Simulation summary

compound, space group, theory, result
hexagonal zinc telluride (ZnTe), #186, LDA, cell volume 335.5 Å³; number of formula units Z 6; volume per atom 27.95 Å³
Nb2W5, R-3m, PET-OMat-S (machine-learned potential), "cell volume (hexagonal axes, 21 atoms) 350.7 Å³"
ZnLaScO4, I4mm, SevenNet-l3i5 (machine-learned potential), cell volume 180.9 Å³; number of atoms in the cell 14
orthorhombic Ba2Pd2SiGe5, #38, BLYP, cell volume 474.3 Å³; number of formula units Z 2